Calculated properties

- CrNbN in P4/nmm: PBEsol unit-cell volume (Z = 2) 65.40 Å³
- A15 V3Ge: HSE06 conventional cell volume 105.0 Å³, number of formula units Z 2
- trigonal Mo3VS5Se3 in P3m1: PBE+D3(BJ) cell volume 215.7 Å³, number of formula units Z 1, volume per atom 17.98 Å³
- Ba2NF in P-3m1: r²SCAN+rVV10 volume of the conventional unit cell (4 atoms) 87.04 Å³
- hexagonal YTa3O6 in P6322: r²SCAN unit cell volume 253.6 Å³, number of formula units Z 2
- WCo4Al in P-3m1: r²SCAN conventional cell volume 145.3 Å³, number of formula units Z 2
- Ti2GeO6 in C2: PBE unit cell volume 327.7 Å³, number of formula units Z 2
- monoclinic Mn2FeIrSi in P21: r²SCAN unit cell volume 271.2 Å³, number of atoms in the cell 20
- trigonal Cd4Hg2SeS5 in P3m1: PET-OMAD-S+D3(BJ) (machine-learned potential) volume of the conventional unit cell (Z = 1) 296.6 Å³
- monoclinic SiO2 in C2: r²SCAN unit cell volume (24 atoms) 408.5 Å³
- monoclinic BaCa4Te5 in C2/m: PBEsol unit cell volume 665.9 Å³, number of formula units Z 2
- trigonal Nb3W2Mo in P3m1: PBE unit cell volume 101.4 Å³, number of formula units Z 1
- tetragonal RbNaLiCuTe2 in P-4m2: HSE06+D3 conventional cell volume (12 atoms) 296.4 Å³
- tetragonal Cs2CaH4 in I4/mmm: r²SCAN unit-cell volume (Z = 2) 328.6 Å³, volume per atom 23.47 Å³
- MgSbSeSI in C2/m: PBEsol conventional cell volume (Z = 4) 508.5 Å³
- monoclinic MnGaSe2I in P2/m: PET-OMat-S (machine-learned potential) unit-cell volume (5 atoms) 140.2 Å³, volume per atom 28.04 Å³
- monoclinic Hg3ZnTe4 in Pc: WC unit cell volume 514.6 Å³, number of formula units Z 2, volume per atom 32.16 Å³
- 4H-Ge: Tersoff (force field) unit cell volume 181.0 Å³, number of atoms in the cell 8
- tetragonal Li5Sn2Bi in P4/nmm: r²SCAN conventional cell volume (16 atoms) 318.2 Å³
- LiMnF5 in I-4: r²SCAN+U unit-cell volume (14 atoms) 162.4 Å³
- trigonal SrTa2O6 in P-31m: LDA unit cell volume (9 atoms) 124.0 Å³
- orthorhombic Al2Cu in Immm: PBEsol cell volume V 86.80 Å³, number of formula units Z 2
- defect chalcopyrite HgAl2Te4: LDA unit cell volume (Z = 2) 422.9 Å³
- trigonal Y3Zr2N4 in P-3m1: r²SCAN+rVV10 volume of the unit cell 136.1 Å³, number of atoms in the cell 9